DFT results

We ran r2SCAN meta-GGA on orthorhombic Ba₃Ge₅ in Cmcm, no. 63 and found that its Tc (μ* = 0.10) is 1.5 K and its Tc (μ* = 0.16) is 0.40 K. We ran r2SCAN meta-GGA on orthorhombic Ni₂GeSi in Pmc2₁, no. 26 and found that its Tc (μ* = 0.10) is 0.00 K and its Tc (μ* = 0.16) is 0.00 K. We ran PBEsol+SOC on hexagonal Pd₆Sn₂As in P6̄2m, no. 189 and found that its Tc (μ* = 0.10) is 0.00 K and its Tc (μ* = 0.16) is 0.00 K. We ran r2SCAN meta-GGA on orthorhombic NbMo₅ in Cmmm, no. 65 and found that its Tc (μ* = 0.10) is 0.18 K and its Tc (μ* = 0.16) is 0.00 K.